Simulation summary

orthorhombic lithium lead neodymium sulfide (LiPb2NdS4) in Cmmm by r2SCAN+rVV10 => min. optical phonon freq. -69 cm⁻¹
orthorhombic calcium magnesium fluoride (CaMgF4) in Cmc21 by r²SCAN => static dielectric constant κ 11.5